When VO2 (P21/c) is measured, the work function is 4.81 eV. We ran r2SCAN on rutile vanadium dioxide(001) (5.6 Å slab) and found that its work function Φ is 5.12 eV.
We ran LDA on the (100) surface of CrB-type CaSi (space group Cmcm) (4.5 Å film) and found that its work function Φ is 2.91 eV.
We ran r2SCAN on PdZnAl4(100) (space group I422, No. 97) (12.4 Å slab) and found that its work function Φ is 4.38 eV.
When a (11-20) slab of BaSi2 (barium disilicide) (space group P6/mmm, No. 191) is calculated with PBE, the work function Φ is 3.01 eV.
When HfZr2(001) (space group C2/m, No. 12) is calculated with r2SCAN, the work function Φ is 3.18 eV.
We ran PBEsol on a sheet of GeSSe (remark: doubtful) and found that its work function Φ is 5.83 eV.
Experimentally, NbC (Fm-3m) has a work function of 4.02 eV (298 K). When the (001) surface of rock-salt NbC (space group Fm-3m) (17.7 Å film) is calculated with PBE, the work function Φ is 3.60 eV.
We ran r2SCAN on RhPtGe(001) (space group Pnma, No. 62) and found that its work function Φ is 5.09 eV.